Simulation summary

compound  space group  functional  n_∞  clamped-ion dielectric permittivity ε(∞)  real part of the complex refractive index at 589 nm  long-wavelength Δn  optical birefringence at 589 nm  E_onset (direct absorption, α = 1/μm) [eV]
RbCu3Sc2S5  Cmcm, no. 63  r2SCAN shifted to the HSE06 gap  2.72  7.41  3.08  0.113  0.187  2.38